Simulation summary

We ran r2SCAN meta-GGA on BaAlAgGe$_2$ (space group I$\bar{4}$m2) and found that its average DOS within approximately ±0.2 eV of the Fermi level is 0.274 states/eV per atom, its polarization-averaged intraband plasma energy is 2.806 eV, its bare in-plane plasma frequency ω$_p$,ab is 2.843 eV, its ω$_p$ ∥ c is 2.730 eV, its direction-averaged ρλ is 35.78 10⁻¹⁶ Ω m² and its resistivity–mean free path product in the basal plane is 34.85 10⁻¹⁶ Ω m².
We ran r2SCAN meta-GGA on Nb$_5$Au (space group Cmmm) and found that its average DOS within approximately ±0.2 eV of the Fermi level is 0.859 states/eV per atom.
We ran SG4 on V$_2$CO (space group I4$_1$/amd) and found that its average DOS within approximately ±0.2 eV of the Fermi level is 0.827 states/eV per atom.
When Ta$_2$WSi$_2$ (space group P4/mbm) is calculated with r2SCAN-L, the average DOS within approximately ±0.2 eV of the Fermi level is 0.512 states/eV per atom.